{"compound": "triclinic C13H15Cl2NO2", "space_group": "#2", "method": "r²SCAN+rVV10", "formation energy [eV per atom]": -0.25}
{"compound": "melt-quenched amorphous O66.67Si16.67Zr16.67", "system": "tantalum replacing zirconium, averaged over sites", "method": "HSE06", "remark": "this method missed its lab check; a learned potential made the glass", "vertical level above valence band (charge +1 to 0) [eV]": 5.49, "vertical level below conduction band (charge +1 to 0) [eV]": 0.13, "vertical level above valence band (charge 0 to +1) [eV]": 3.32, "vertical level below conduction band (charge 0 to +1) [eV]": 2.30, "vertical level above valence band (charge -1 to 0) [eV]": 3.53, "vertical level below conduction band (charge -1 to 0) [eV]": 2.08}
{"compound": "tetragonal Sc5CoRu4", "space_group": "#123", "system": "99Ru Mössbauer spectrum", "method": "r2SCAN", "mean isomer shift against Ru metal [mm/s]": -0.11}
{"compound": "orthorhombic TbB3O6", "space_group": "#60", "system": "absolute temperature 600 K", "method": "r2SCAN", "lattice thermal conductivity [W/(m K)]": 3.5, "isotopically pure lattice thermal conductivity [W/(m K)]": 3.6, "lattice thermal conductivity in 100 nm grains [W/(m K)]": 3.2, "lattice thermal diffusivity [mm²/s]": 1.0, "isochoric heat capacity [MJ/(m³ K)]": 3.43, "heat capacity weighted anharmonic linewidth percent of frequency": 3.4}
{"compound": "T′-La2PdO4", "space_group": "I4/mmm", "method": "HSE06", "remark": "doubtful", "theoretical band gap [eV]": 0.59}
{"compound": "hexagonal YScB4", "space_group": "#191", "method": "r²SCAN, with independent particles", "film's extinction coefficient k at 365 nm": 1.79, "film's refractive index n at 365 nm": 2.61}
{"compound": "V6CoIr5", "space_group": "C2/m", "method": "r2SCAN", "states at Fermi level with spin-orbit coupling [per eV per atom]": 0.52, "cohesive energy with spin-orbit coupling [eV/atom]": 5.86}
{"compound": "Zr2Ir6B", "space_group": "Fm-3m", "system": "(111) surface, 9.3 Å film", "method": "PBEsol", "work function [eV]": 5.23}